Calculated properties

yttrium scandate (YScO$_3$) (space group P6$_3$/mmc) / GGA-PBEsol / unit cell volume (Z = 2): 133.2 Å³